DFT results

intermetallic Ta7Mo (space group P4/mmm, no. 123); PET-OMat-S (machine-learned potential); elastic stiffness constant C44: 27.78 GPa; Poisson's ratio from the Hill-averaged bulk and shear moduli: 0.423; longitudinal wave velocity of the polycrystalline aggregate: 3.829 km s⁻¹; speed of sound (shear waves, polycrystal): 1.401 km s⁻¹; ΘD (elastic): 181.1 K
Sn5Ge4Si3 (space group P3m1); PET-OMat-S (machine-learned potential); elastic stiffness constant C44: 24.67 GPa; Poisson's ratio from the Hill-averaged bulk and shear moduli: 0.257; Vickers hardness HV from an empirical formula: 4.239 GPa; longitudinal wave velocity of the polycrystalline aggregate: 4.226 km s⁻¹; speed of sound (shear waves, polycrystal): 2.418 km s⁻¹; ΘD (elastic): 263.7 K